Computed values

With DFT-HSE06, we obtain for La2CoIn8 (P4/mmm) an E_form of -0.4 eV atom⁻¹. With DFT-r2SCAN, we obtain for Sr3Mg7Au4 (C2/m) an E_form of -0.5 eV atom⁻¹. With DFT-r2SCAN, we obtain for TmLuO2(O2) (P21/m) an E_form of -3.3 eV atom⁻¹. Calculations on InGa2P3 (P63mc) with DFT (LDA) yield an E_form of -0.3 eV atom⁻¹. Calculations on TlNaRb2I4 (P2/m) with DFT-HSE06 yield an E_form of -1.4 eV atom⁻¹. Calculations on Rh4Sb3AsSe4 (R3) with DFT-PBEsol yield an E_form of -0.6 eV atom⁻¹. With DFT-PBEsol, we obtain for Fe2Ir2CaSrSi4 (C222) an E_form of -0.7 eV atom⁻¹. Calculations on RaAlBO3F2 (P6_3/m) with DFT-r2SCAN yield an E_form of -3.4 eV atom⁻¹. Calculations on ReCs2I4Br2 (C2/m) with r²SCAN+rVV10 yield an E_form of -1.0 eV atom⁻¹. Calculations on CdTlKF4 (I4mm) with DFT-r2SCAN yield an E_form of -2.4 eV atom⁻¹. With rSCAN, we obtain for CaSr2O3 (P-3m1) an E_form of -3.1 eV atom⁻¹. As measured, NbS2 (phase not stated) has a formation enthalpy of -356 kJ/mol (298.15 K). Calculations on niobium disulfide (P6_3/mmc) (initial structure: P63/mmc) with rVV10 yield an E_form of -1.2 eV atom⁻¹.